{"compound": "MgCdGe₂As₄", "space_group": "I4̄, no. 82", "system": "vanadium on the magnesium site", "method": "r2SCAN+rVV10 with HSE06 band edges", "remark": "further charges may be stable", "zero phonon line (hole capture at charge 0) [eV]": 0.61, "relaxation energy (hole capture at charge 0) [eV]": 0.19, "mean phonon energy (hole capture at charge 0) [meV]": 19, "lower bound on the Huang Rhys factor (hole capture at charge 0)": 10.2, "classical barrier to nonradiative capture (hole capture at charge 0) [eV]": 0.23, "emission peak if radiative (hole capture at charge 0) [eV]": 0.42}